Computed values

crystal	space group	system	functional	Au Mössbauer ΔE<sub>Q</sub> [mm/s]
AuNiTiZn	F-43m	197Au Mössbauer effect	DFT-r2SCAN	0.00
AuCa<sub>6</sub>IrSr<sub>2</sub>	Fm-3m	197Au Mössbauer effect	DFT-r2SCAN	0.00